First-principles data

Formula, Symmetry, Method, Result
trigonal Ba₄Fe₃TiO₁₂, "P3m1, No. 156", DFT (r2SCAN), cell volume (20 atoms) 277.2 Å³
trigonal Nb₃Se₂Te₄, "P3m1, No. 156", rVV10, cell volume 241.7 Å³; number of formula units Z 1
rhombohedral Rb₄EuMg₃F₁₂, "R3̄m, No. 166", PBE+U, cell volume (hexagonal axes) 1044 Å³; number of atoms in the cell 60
tetragonal TiRu₄Al₃, "P4/mmm, No. 123", DFT-PBEsol, cell volume 107.3 Å³; number of atoms in the cell 8
orthorhombic Ba₂LaTaO₆, "Pmm2, No. 25", DFT-PBEsol, cell volume (Z = 1) 177.0 Å³
orthorhombic Y₃PAs₂, "Immm, No. 71", DFT (r2SCAN), cell volume 289.2 Å³; number of atoms in the cell 12
trigonal vanadium hemicarbide, "P3̄m1, No. 164", PET-MAD-S 1.6 (machine-learned potential), cell volume 32.25 Å³; number of formula units Z 1
cubic TiW₃, "Fm3̄m, No. 225", EAM (force field), cell volume 261.3 Å³; number of formula units Z 4; volume per atom 16.33 Å³
monoclinic C₄H₈CdCl₂N₈, "P2₁/c, No. 14", r2SCAN+rVV10, cell volume (Z = 2) 518.0 Å³
tetragonal Ta₃Ir₄Al, "P4/mmm, No. 123", DFT-PBEsol, cell volume (8 atoms) 120.6 Å³; volume per atom 15.07 Å³
rhombohedral BaBi₂B₂O₇, "R32, No. 155", DFT (r2SCAN), cell volume (hexagonal axes) 523.1 Å³; number of formula units Z 3
cubic Be₃Fe₂₀C₆, "Fm3̄m, No. 225", DFT-PBE, cell volume 1105 Å³; number of atoms in the cell 116; volume per atom 9.530 Å³
orthorhombic HgZn₅Se₆, "C222, No. 21", PET-MAD-S 1.6 (machine-learned potential), cell volume (24 atoms) 571.3 Å³
orthorhombic GeTi₃O₈, "Pmmm, No. 47", GFN1-xTB (tight binding), cell volume (Z = 1) 111.8 Å³
Ca2Al, C2/m, DFT (r2SCAN), cell volume 415.0 Å³; number of formula units Z 4
Cs2Ra2V3F12, R-3, r2SCAN+rVV10, cell volume (hexagonal axes) 939.9 Å³; number of atoms in the cell 57; volume per atom 16.49 Å³
rhombohedral CdPb₂As₂, "R3̄m, No. 166", r2SCAN+rVV10, "cell volume (hexagonal axes, Z = 3) 396.1 Å³; volume per atom 26.41 Å³"
bcc strontium, -, LAK, cell volume 112.7 Å³; number of atoms in the cell 2; volume per atom 56.34 Å³
chalcopyrite lithium selenoindate, -, DFT-PBEsol, cell volume (16 atoms) 413.5 Å³; volume per atom 25.85 Å³
hexagonal La₃CuHfSe₇, "P6₃, No. 173", PET-OMat-S (machine-learned potential), cell volume 642.3 Å³; number of atoms in the cell 24
hexagonal K₃CuC₄, "P6₃/mmc, No. 194", DFT (r2SCAN), cell volume (16 atoms) 381.6 Å³; volume per atom 23.85 Å³
cubic Pb₆SiO₈, "F4̄3m, No. 216", MACE-MPA-0 (machine-learned potential), cell volume 1263 Å³; number of atoms in the cell 60
CsCl-type burnt lime, -, DFT (r2SCAN), cell volume (2 atoms) 24.46 Å³; volume per atom 12.23 Å³
IrPdAl4, C2/m, DFT-PBEsol, cell volume 172.0 Å³; number of formula units Z 2
NiAs-type aluminium arsenide, "P6₃/mmc, No. 194", PET-OMat-S (machine-learned potential), cell volume 74.86 Å³; number of formula units Z 2
trigonal Hf₂SnNbSe₈, "P3m1, No. 156", rVV10, cell volume 304.4 Å³; number of formula units Z 1
tetragonal Na₄BaBi₂Te, "P4/mmm, No. 123", r2SCAN+rVV10, cell volume 266.9 Å³; number of atoms in the cell 8
Th5PSe4, I4/mmm, r2SCAN+rVV10, cell volume (Z = 2) 515.4 Å³; volume per atom 25.77 Å³
Ag3RhCl6, R-3, DFT (r2SCAN), cell volume (hexagonal axes) 1378 Å³; number of formula units Z 6
Na6AgAuO2, Fm-3m, DFT (r2SCAN), cell volume (Z = 4) 758.2 Å³
beta-CdTeO3, Pnma, BLYP, cell volume 1354 Å³; number of atoms in the cell 80
orthorhombic Sc₂AlN₃, "Immm, No. 71", DFT-PBEsol, cell volume 123.9 Å³; number of formula units Z 2